Calculated properties

[r2SCAN with HSE06 band edges] CuNbS₃ (Pnma), interstitial sulfur, in the growth that favours it most (remark: further charges may be stable): formation energy at the VBM for charge state 0 = 1.56 eV
[DFT-r2SCAN] Sr3In2Sn4 (C2/m): volume per atom = 32.9 A^3/atom
[DD-r2SCANH with spin-orbit coupling] Ga2MoO6 (P42/mnm): computed band gap = 2.34 eV
[DFT-r2SCAN] La2Ag2Au3 (Cmcm): real part of the relative permittivity at 633 nm = -8.1, dielectric loss factor ε″ at 633 nm wavelength = 14
[DFT-r2SCAN] In₂NiSr₈ (C2/m): electronic density of states at the Fermi level N(E_F) = 0.62 per eV per atom
[DFT-r2SCAN] Ni₂Pt₆Zn (P4₂/mnm): electronic density of states at the Fermi level N(E_F) = 0.71 per eV per atom
[r2SCAN+rVV10 shifted to the HSE06 gap] IrSe₄Ta (Cm): RI (long-wavelength limit) = 3.59, electronic dielectric constant = 12.9, 589 nm refractive index = 3.69, static electronic birefringence = 0.922, 589 nm birefringence = 0.872, absorption threshold for vertical transitions at α = 1 μm⁻¹ = 1.06 eV
[r2SCAN+rVV10] Co₂NNiZn (P4/mmm): volume per atom = 10.3 A^3/atom
[DFT-r2SCAN] Rh₇Te (Fm3̄m): free-carrier plasma energy without interband screening = 5.91 eV, energy of the lowest-lying plasmon = 21.25 eV, plasmonic figure of merit −ε′/ε″ at 633 nm = 0.59, opaque-surface solar absorptance α_sol = 25 %, light transmittance τ_v of a 10 nm layer = 12 %, average interband dielectric loss factor ε″ over the 800–2500 nm band = 75
[r2SCAN + SOC] AgRhS₂ (R3̄m), free holes (remark: The undoped crystal's own electrons and holes change the coefficient by 10 μV/K or more up to 10¹⁸ per cm³ at 600 K and up to 10¹⁹ at 900 K, and the second set's often at heavier doping and lower temperature too. Those values, of which some even have their sign reversed, hang on the gap, and on giving electrons and holes the same relaxation time. r2SCAN usually makes a gap too narrow. HSE06 gives these bands a gap of 1.64 eV): (S²σ/τ)_max at room temperature = 27 ×10¹⁰ W/(m K² s), (S²σ/τ)_max at T = 600 K = 66 ×10¹⁰ W/(m K² s), (S²σ/τ)_max at T = 900 K = 91 ×10¹⁰ W/(m K² s)
[DFT-HSE06] rhombohedral double perovskite Ba₂BiO₆Sb: computed minimum direct energy gap = 3.98 eV
[DFT-r2SCAN] Ag₃Ni₄O₁₂Sc (Im3̄): shear modulus of elasticity = 85 GPa, Young modulus = 225 GPa